Calculated properties

r²SCAN+U run on rhombohedral Na2FeTeO6 (R3) (remark: the magnetic order is undecided) finished: magnetic moment = 4.0 μB/formula unit